formula; symmetry; theory; result
Hg₂SSe; P3m1, No. 156; DFT-PBE; "volume of the conventional unit cell 115.9 Å³; number of formula units Z 1"
Al₄Rh₂O₉; P3̄c1, No. 165; DFT-HSE06; cell volume (30 atoms) 273.6 Å³
Sc₄CoPd₂Zn; R3̄m, No. 166; r²SCAN+rVV10; cell volume (hexagonal axes, Z = 3) 411.1 Å³
NaAgClBr; R3m, No. 160; DFT-PBEsol; "unit-cell volume (hexagonal axes) 273.1 Å³; number of formula units Z 3"
YNbO₄; P4̄m2, No. 115; DFT-PBEsol; conventional cell volume (6 atoms) 67.20 Å³
NaCl-type HfC; -; PET-OMAD-S (machine-learned potential); "volume of the unit cell 98.00 Å³; number of atoms in the cell 8; volume per atom 12.25 Å³"
Cd₂Pb₃S₃Se₂; R3̄m, No. 166; PET-OMat-S (machine-learned potential); "volume of the conventional unit cell (hexagonal axes) 768.2 Å³; number of atoms in the cell 30"
Sc₄Po₃Te; Pm3̄m, No. 221; DFT-HSE06; "volume of the unit cell (8 atoms) 215.2 Å³; volume per atom 26.90 Å³"